DFT results

When RhRuTe2YZr (space group R3m, #160) is calculated with DFT (PBEsol), the unit cell volume (hexagonal axes, 18 atoms) is 382.5 Å³ and the volume per atom is 21.25 Å³.
When AsS (space group C2/m) is calculated with r2SCAN+rVV10, the unit cell volume (Z = 4) is 194.6 Å³ and the volume per atom is 24.32 Å³.
We ran rev-vdW-DF2 on IrZr2 (space group I4/mcm, #140) and found that its unit cell volume is 240.5 Å³ and its number of formula units Z is 4.
We ran DFT (r2SCAN) on SrYO2 (space group C2/m) and found that its unit cell volume (160 atoms) is 3075 Å³.